According to r2SCAN+rVV10, Sn2BaS3 (P21/m) has an elastic stiffness constant C46 of 2.1 GPa.
According to GW (G0W0@r2SCAN), ordered Mg0.125Cd0.875O (P3m1) has a calculated E_gap of 0.69 eV.